Simulation summary

K4YPu3O12 (potassium yttrium plutonium oxide) in P-1, #2 was studied in r2SCAN+U, where its mean Bader charge on potassium atoms equals 0.85 e, its mean Bader charge on yttrium atoms equals 2.26 e, its mean Bader charge on plutonium atoms equals 2.66 e and its mean Bader charge on oxygen atoms equals -1.14 e.
C8H16N2NiS2 in C2/c, #15 was studied in r2SCAN+rVV10, where its mean Bader charge on nitrogen atoms equals -1.04 e, its mean Bader charge on hydrogen atoms equals 0.04 e, its mean Bader charge on nickel atoms equals 0.66 e, its mean Bader charge on carbon atoms equals 0.20 e and its mean Bader charge on sulfur atoms equals -0.43 e.
Ba2Ag3ZnAl4 in P-4m2 was studied in r2SCAN, where its mean Bader charge on barium atoms equals 1.23 e, its mean Bader charge on silver atoms equals -1.42 e, its mean Bader charge on zinc atoms equals -0.70 e and its mean Bader charge on aluminum atoms equals 0.63 e.
Within r2SCAN, the Sc-Zr-Al compound Sc3ZrAl8 in R3m, #160 is found to have a mean Bader charge on scandium atoms of 1.36 e, a mean Bader charge on zirconium atoms of 0.93 e and a mean Bader charge on aluminum atoms of -0.63 e.
C6H4N2S3 in Cc was studied in r2SCAN+rVV10, where its mean Bader charge on carbon atoms equals 0.19 e, its mean Bader charge on hydrogen atoms equals 0.13 e, its mean Bader charge on nitrogen atoms equals -1.26 e and its mean Bader charge on sulfur atoms equals 0.29 e.
Within r2SCAN+rVV10, NaPbIn2Br5 in Cmc21 is found to have a mean Bader charge on sodium atoms of 0.87 e, a mean Bader charge on lead atoms of 1.19 e, a mean Bader charge on indium atoms of 0.73 e and a mean Bader charge on bromine atoms of -0.70 e.
the La-In-Al compound LaIn2Al in P4/mmm, #123 was studied in r2SCAN, where its mean Bader charge on lanthanum atoms equals 1.16 e, its mean Bader charge on indium atoms equals -0.44 e and its mean Bader charge on aluminum atoms equals -0.28 e.
the Tb-Ni-Al compound Tb2Ni2Al in Immm, #71 was studied in r2SCAN, where its mean Bader charge on terbium atoms equals 1.33 e, its mean Bader charge on nickel atoms equals -1.50 e and its mean Bader charge on aluminum atoms equals 0.35 e.
RhTiRuSe4 in Cm was studied in r2SCAN, where its mean Bader charge on rhodium atoms equals 0.22 e, its mean Bader charge on titanium atoms equals 1.60 e, its mean Bader charge on ruthenium atoms equals 0.38 e and its mean Bader charge on selenium atoms equals -0.55 e.
YbCoC2 in Amm2 was studied in r2SCAN, where its mean Bader charge on ytterbium atoms equals 1.64 e, its mean Bader charge on cobalt atoms equals 0.22 e and its mean Bader charge on carbon atoms equals -0.93 e.
Within r2SCAN+rVV10, TlLaCdBr6 (thallium lanthanum cadmium bromide) in P-31c, #163 is found to have a mean Bader charge on thallium atoms of 0.73 e, a mean Bader charge on lanthanum atoms of 2.03 e, a mean Bader charge on cadmium atoms of 1.10 e and a mean Bader charge on bromine atoms of -0.64 e.
Within r2SCAN, Sc4ZnC2Bi in P-6m2 is found to have a mean Bader charge on scandium atoms of 1.63 e, a mean Bader charge on zinc atoms of -1.04 e, a mean Bader charge on carbon atoms of -2.27 e and a mean Bader charge on bismuth atoms of -0.92 e.